First-principles data

Compound; Symmetry; Theory; Result; experiment
Sr₂FeAuS₄; Pmc2₁; PET-OMat, harmonic, on a structure that the potential relaxed and DFT didn't; "upper-to-lower edge frequency ratio of the lowest phonon band gap (machine-learning potential, 1 if no gap) 1.22; E_ZP (ML potential) 28.9 meV/atom; vibrational entropy at 298 K by a learned potential 312.0 J/(mol K)"; -
Pt₂Bi₃; R3̄c; r2SCAN+rVV10; "E_hull 78 meV/atom; crystal binding energy relative to isolated atoms 4.17 eV per atom; density of states at the Fermi level 0.42 per eV per atom; unenhanced Sommerfeld coefficient γ 4.95 mJ/(mol K²); calculated density 13.21 g/cc; formation enthalpy with spin-orbit coupling -0.101 eV per atom"; -
1T-TiTe₂; P3̄m1; r2SCAN+rVV10; "E_hull 0.0 meV/atom; crystal binding energy relative to isolated atoms 4.14 eV per atom; density of states at the Fermi level 0.42 per eV per atom; unenhanced Sommerfeld coefficient γ 2.94 mJ/(mol K²); calculated density 6.14 g/cc; formation enthalpy with spin-orbit coupling -0.828 eV per atom"; cohesive energy = 3.84 eV per atom (heats of formation), density = 6.26 g/cm³ (CdI2 type, X-ray diffraction), formation enthalpy = -50.9 kcal/mol
Cu3Al with Au on 9 of 18 Cu sites and Pb on 1 of 6 Al sites; -; r²SCAN; "relative volume change upon formation from the pure elements -2.87 %; heat of formation (ΔH_form) -0.167 eV/atom; energy above the convex hull of competing phases 0.038 eV/atom"; -